Calculated properties

| compound | space group | theory | calculated Eg^dir [eV] |
|---|---|---|---|
| Al2YBa3O8 | P2/c, no. 13 | HSE06 | 2.41 |